- KTlCl2 in Fm-3m, No. 225: r2SCAN+rVV10 unit-cell volume 428.8 Å³, number of atoms in the cell 16
- RhAg6Au2 in Immm, No. 71: DFT (r2SCAN) unit-cell volume 304.7 Å³, number of formula units Z 2
- HfZr2MoN4 in I4/mmm, No. 139: DFT (r2SCAN) unit-cell volume (16 atoms) 183.9 Å³, volume per atom 11.49 Å³
- Ta3NbW3 in Amm2, No. 38: DFT (r2SCAN) unit-cell volume (Z = 4) 476.8 Å³, volume per atom 17.03 Å³
- Sr3Cd2SnGe in C2/m: DFT (r2SCAN) unit-cell volume 899.9 Å³, number of formula units Z 4, volume per atom 32.14 Å³
- PbBiO4 in P312: DFT (r2SCAN) unit-cell volume (Z = 3) 276.7 Å³
- ScPbPBr2 in P-6m2, No. 187: rVV10 unit-cell volume (Z = 1) 179.9 Å³
- WCrP2 in P6_3/mmc, No. 194: DFT (r2SCAN) unit-cell volume (8 atoms) 115.1 Å³
- tetragonal MgTi2O4: DFT (r2SCAN) unit-cell volume 304.6 Å³, number of formula units Z 4, volume per atom 10.88 Å³
- Pb6Cd2TeSSe6 in I4mm, No. 107: PET-OMAD-S (machine-learned potential) unit-cell volume 874.7 Å³, number of formula units Z 2, volume per atom 27.33 Å³
- Ag2NiO2 in P-3m1: DFT (r2SCAN) unit-cell volume 249.8 Å³, number of atoms in the cell 20
- MoAl in Pmma, No. 51: optB86b-vdW unit-cell volume 60.74 Å³, number of formula units Z 2
- CeB4 in P4/mbm: r2SCANh unit-cell volume (20 atoms) 215.0 Å³, volume per atom 10.75 Å³
- Sr5SnSe6 in C2/m: SevenNet-0 (machine-learned potential) unit-cell volume 742.7 Å³, number of atoms in the cell 24
- PbHfSe3 in Pm-3m: r2SCAN50 unit-cell volume (Z = 1) 134.0 Å³
- ZrTeSe2 in Pnma, No. 62: r2SCAN+rVV10 unit-cell volume 411.7 Å³, number of atoms in the cell 16
- RbK4CuSb2 in R-3m, No. 166: AM05 unit-cell volume (hexagonal axes, Z = 3) 876.5 Å³, volume per atom 36.52 Å³
- lanthanum lutetium oxide in R-3, No. 148: hybrid DFT (HSE06) unit-cell volume (hexagonal axes, Z = 48) 3852 Å³
- C13H14AgF3N2O5S in P-1, No. 2: r2SCAN+rVV10 unit-cell volume 791.7 Å³, number of atoms in the cell 78, volume per atom 10.15 Å³
- SrO in P6222: DFT (r2SCAN) unit-cell volume 113.0 Å³, number of formula units Z 3
- potassium orthotungstate in I-42m, No. 121: MACE-MPA-0 (machine-learned potential) unit-cell volume (14 atoms) 372.5 Å³
- RbNiAsBr6 in P312, No. 149: r2SCAN+U+rVV10 unit-cell volume (9 atoms) 296.4 Å³
- Y6Bi2SbTe3 in C2/m, No. 12: r2SCAN+rVV10 unit-cell volume 715.7 Å³, number of formula units Z 2, volume per atom 29.82 Å³
- MgZnGe2O6 in R3, No. 146: SevenNet-0+D3(BJ) (machine-learned potential) unit-cell volume (hexagonal axes) 300.1 Å³, number of formula units Z 3
- NbSi2 in P6/mmm: DFT (PBEsol) unit-cell volume 43.37 Å³, number of formula units Z 1, volume per atom 14.46 Å³
- YPd2Ga in Pnma: DFT (r2SCAN) unit-cell volume (Z = 4) 291.8 Å³, volume per atom 18.24 Å³
- Na4Zn2CS2 in P4/mmm, No. 123: DFT (PBE) unit-cell volume 170.8 Å³, number of atoms in the cell 9
- NbW2Si6 in C222, No. 21: DFT (PBEsol) unit-cell volume 245.3 Å³, number of formula units Z 2
- V4AlC2P in P-6m2, No. 187: DFT (r2SCAN) unit-cell volume 91.64 Å³, number of formula units Z 1
- YSc2InN4 in I4/mmm: MACE-MPA-0 (machine-learned potential) unit-cell volume (Z = 2) 203.4 Å³
- Fe6O in P-31m, No. 162: PET-OMat-S (machine-learned potential) unit-cell volume (Z = 1) 97.40 Å³, volume per atom 13.91 Å³
- AlB2-type TiB2 in P6/mmm: MACE-MPA-0 (machine-learned potential) unit-cell volume (Z = 1) 25.64 Å³